Simulation summary

According to DFT (r2SCAN), La$_{2}$YAl$_{2}$ intermetallic [P4/mbm, no. 127] has a resistivity × MFP, worst axis of 22.4 ×10⁻¹⁶ Ω m².
According to r²SCAN+U, MgNi$_{2}$AsO$_{6}$ [P1, no. 1] has an rms atomic displacement of magnesium per Cartesian direction at 298 K of 0.070 angstrom, an rms atomic displacement of nickel per Cartesian direction at 298 K of 0.059 angstrom, an rms atomic displacement of arsenic per Cartesian direction at 298 K of 0.053 angstrom and an rms atomic displacement of oxygen per Cartesian direction at 298 K of 0.067 angstrom.
At the DFT-PBEsol level, YNi$_{3}$Cu$_{2}$ intermetallic [P6/mmm, no. 191] ((0001)-plane biaxial strain: +1.5%) shows a min. optical phonon freq. at Γ (imag. as negative) of 64.70 cm-1.
At the hybrid DFT (HSE06) level, the zinc nickel phosphide ZnNiP [F$\bar{4}$3m, no. 216] shows a theoretical E$_{gap}$ of 0.00 eV.
According to DFT (r2SCAN), an interfacial Be_Ge or Be_Si defect in the Ge/Si(110) heterostructure (sheet concentration of 1.59×10¹⁴ atoms/cm²) has an energy of segregation from the silicon interior to the interface of -1.14 eV, an energy of segregation from the germanium interior to the interface of 0.17 eV and a partitioning energy (bulk Ge minus bulk Si) of -1.31 eV.
At the DFT (r2SCAN) level, BaAu intermetallic [Cmcm, no. 63] shows a rigidity modulus of 12 GPa and a Young's modulus of elasticity of 33 GPa.
At the r²SCAN with HSE06 band edges level, a C atom occupying a P lattice site in Hg$_{2}$Ge$_{2}$AsP$_{3}$ [C2, no. 5] (2b site (0, 0.27, 0.5)) shows a (0/-1) acceptor level above the valence band of 0.01 eV and a (0/-1) acceptor level below the conduction band of 0.48 eV.
At the r²SCAN+U level, the barium magnesium vanadium fluoride BaMgVF$_{7}$ [P2$_{1}$/c, no. 14] shows a splitting between the top valence band and the next same-spin band of 0.00 eV and an energy distance to the opposite-spin VBM of 2.76 eV.
At the DFT (r2SCAN) level, junitoite (CaZn$_{2}$Si$_{2}$O$_{7}$·H$_{2}$O) (300 K) shows an ω at 50% κ$_{ph}$ accumulation of 53 cm-1.
According to r²SCAN+rVV10, the cesium sodium technetium bromide CsNaTcBr$_{6}$ [P$\bar{3}$1c, no. 163] has a cell volume per atom of 37.9 Å^3/atom.
At the DFT (r2SCAN) level, Mg5PdPt6 [Immm] shows an average QTAIM atomic volume of Mg of 5.1 Å3, an average QTAIM atomic volume of Pd of 16.8 Å3 and an average QTAIM atomic volume of Pt of 23.7 Å3.
According to r²SCAN+rVV10, C$_{5}$H$_{10}$Ag$_{2}$N$_{4}$S$_{2}$ [P2/c, no. 13] has a D$_{calc}$ of 2.59 g cm⁻³.
At the MS2 level, the tungsten molybdenum silicide W$_{3}$MoSi$_{2}$ [Fmm2, no. 42] shows a near-Fermi-level density of states (DOS, window half-width ≈ 0.2 eV) of 0.619 states/eV per atom.
According to DFT (r2SCAN), the titanium indium nitride Ti$_{2}$In$_{2}$N [R$\bar{3}$m, no. 166] has a magnetization M of 0.00 μB/atom.
At the hybrid DFT (HSE06) level, a Tl atom occupying a Hf site in melt-quenched amorphous HfO$_{2}$ (remark: this method failed its lab check; a learned potential made the glass) shows a standard deviation over sites of the -1/-2 transition level above the valence band edge of 0.30 eV, a standard deviation over sites of the -2/-3 transition level above the valence band edge of 0.58 eV and a standard deviation over sites of the -1/-3 transition level above the valence band edge of 0.41 eV.
According to r²SCAN+rVV10, C28H26Cu2N6S4 [P-1] has a first-order pressure coefficient of the electronic gap of 191 meV/GPa, a theoretical volumetric deformation potential of the energy gap of -2.70 eV, a theoretical dE_g^dir/d ln V of -2.89 eV and a K of 14.1 GPa.